* C8H18Cu3N12O6S2 (No. 2): r²SCAN+rVV10 Pugh ratio (K/G) 2.06, longitudinal wave speed cL 3.42 km/s, transverse acoustic velocity 1.86 km/s, average elastic wave velocity vm 2.07 km/s, Debye temperature θD 279 K, theoretical minimum κL 0.81 W/mK